We ran DFT (r2SCAN) on KNa2CuC4 (R-3m) and found that its ρ is 2.02 g/cm^3 and its cohesive energy per atom is 4.46 eV/atom.

We ran r2SCAN+rVV10 on O1-NiO2 (No. 164) and found that its ρ is 5.22 g/cm^3 and its cohesive energy per atom is 4.46 eV/atom.

When Tl3AgI4 (I-43m) is calculated with r2SCAN+rVV10, the ρ is 7.19 g/cm^3, the E_hull (compound itself excluded from the hull) is 18 meV/atom and the cohesive energy per atom is 2.61 eV/atom.

When Yb2O2Se (No. 164) is calculated with DFT (r2SCAN), the ρ is 9.13 g/cm^3, the cohesive energy per atom is 5.44 eV/atom and the N(E_F) is 0.94 per eV per atom.